Calculated properties

[DFT-PBE] Na3ScAg2 (P4/mmm): unit-cell volume = 159.7 Å³, number of atoms in the cell = 6
[DFT-r2SCAN] CsKTl2Cl4 (I4mm): conventional cell volume (16 atoms) = 495.4 Å³, volume per atom = 30.96 Å³
[DFT-r2SCAN] Ca3Nb4O12F2 (R-3m): cell volume (hexagonal axes) = 850.5 Å³, number of formula units Z = 3
[DFT-PBEsol] Sn3Cd3Se5Te (P3m1): volume of the unit cell = 299.0 Å³, number of formula units Z = 1